First-principles data

## monoclinic Ba₃Re₂O₉ [C2, #5]
hybrid DFT (HSE06) results
first-step weight loss due to O₂ release: 1.7 %

## Pb₂Ru₂O₇ pyrochlore
DFT (r2SCAN) results
first-step weight loss due to O₂ release: 1.1 %